DFT results

Calculations on a neutral vacant aluminum site (VAl) in monoclinic Fe$_{8}$Al$_{2}$Si (C2/m, monoclinic) (Al-rich) with DFT-r2SCAN yield an energy of formation with atoms fixed at their unrelaxed positions of 2.97 eV and a ΔM$_{tot}$ of 1.4 μ_B. With DFT-r2SCAN, we obtain for a neutral vacant oxygen site (VO) in breyite (calcium metasilicate) (P$\bar{1}$, triclinic) (site 2i at 0.25 0.9 0.61, O-rich) an energy of formation with atoms fixed at their unrelaxed positions of 6.47 eV and a ΔM$_{tot}$ of 0.0 μ_B. With r2SCAN+rVV10, we obtain for a neutral Se vacancy in La4SiAs2Se (P2/m) (Se-rich) an energy of formation with atoms fixed at their unrelaxed positions of 5.30 eV. Calculations on a neutral vacant oxygen site (VO) in tetragonal bismuth copper oxytelluride (P4/nmm, tetragonal) (O-rich) with DFT-r2SCAN yield an energy of formation with atoms fixed at their unrelaxed positions of 3.42 eV and a ΔM$_{tot}$ of 0.0 μ_B. Calculations on a neutral vacant magnesium site (VMg) in tetragonal Sc$_{2}$Mg$_{2}$Cu$_{2}$AuZn (P$\bar{4}$m2, tetragonal) (Mg-rich) with DFT-r2SCAN (remark: ends as Zn on Mg's site beside a vacancy of Zn) yield an energy of formation with atoms fixed at their unrelaxed positions of 2.29 eV and a ΔM$_{tot}$ of 0.0 μ_B. Calculations on a neutral vacant calcium site (VCa) in rhombohedral Ca$_{14}$Si$_{19}$ (R$\bar{3}$c, rhombohedral) (site 6b at 0 0 0, Ca-rich) with DFT-r2SCAN yield an energy of formation with atoms fixed at their unrelaxed positions of 2.37 eV. Calculations on a neutral vacant nitrogen site (VN) in orthorhombic Mg$_{2}$AsN$_{3}$ (Cmc2$_{1}$, orthorhombic) (site 4a at 0 0.37 0.87, N-rich) with DFT-r2SCAN yield an energy of formation with atoms fixed at their unrelaxed positions of 2.66 eV and a ΔM$_{tot}$ of 1 μ_B. With r2SCAN+rVV10, we obtain for a neutral Mg vacancy in SrCaMgAs2 (Cmc21) (Mg-rich) an energy of formation with atoms fixed at their unrelaxed positions of 3.51 eV and a ΔM$_{tot}$ of 0.0 μ_B. Calculations on a neutral vacant tungsten site (VW) in triclinic silver ditungstate (P$\bar{1}$, triclinic) (site 2i at 0.23 0.79 0.05, W-rich) with DFT-r2SCAN yield an energy of formation with atoms fixed at their unrelaxed positions of 17.40 eV and a ΔM$_{tot}$ of 2 μ_B. Calculations on a neutral Ru vacancy in TiRu7O16 (Immm) (site 4j at 0.5 0 0.37, Ru-rich) with DFT-r2SCAN yield an energy of formation with atoms fixed at their unrelaxed positions of 5.90 eV and a ΔM$_{tot}$ of -1.4 μ_B. With DFT-r2SCAN, we obtain for a neutral vacant nickel site (VNi) in cubic Ni$_{7}$Ir (Fm$\bar{3}$m, cubic) (site 4a at 0 0 0, Ni-rich) an energy of formation with atoms fixed at their unrelaxed positions of 1.25 eV and a ΔM$_{tot}$ of -0.9 μ_B. Calculations on a neutral vacant zinc site (VZn) in cubic Nb$_{3}$Zn$_{3}$N (Fd$\bar{3}$m, cubic) (site 16c at 0 0 0, Zn-rich) with DFT-r2SCAN yield an energy of formation with atoms fixed at their unrelaxed positions of 2.37 eV and a ΔM$_{tot}$ of 0.0 μ_B. With DFT-r2SCAN, we obtain for a neutral vacant oxygen site (VO) in dolomite-type MgSn(BO$_{3}$)$_{2}$ (O-rich) an energy of formation with atoms fixed at their unrelaxed positions of 6.40 eV and a ΔM$_{tot}$ of 0.0 μ_B. With DFT-r2SCAN, we obtain for a neutral vacant boron site (VB) in AlB2-type niobium diboride (P6/mmm, hexagonal) (B-rich) an energy of formation with atoms fixed at their unrelaxed positions of 0.23 eV and a ΔM$_{tot}$ of 0.0 μ_B. With DFT-r2SCAN, we obtain for a neutral Pt vacancy in BaPt2 (Fd-3m) (Pt-rich) an energy of formation with atoms fixed at their unrelaxed positions of 1.75 eV and a ΔM$_{tot}$ of 0.0 μ_B. Calculations on a neutral vacant copper site (VCu) in monoclinic SrCu$_{2}$Sn$_{2}$ (C2/m, monoclinic) (Cu-rich) with DFT-r2SCAN yield an energy of formation with atoms fixed at their unrelaxed positions of 0.84 eV and a ΔM$_{tot}$ of 0.0 μ_B.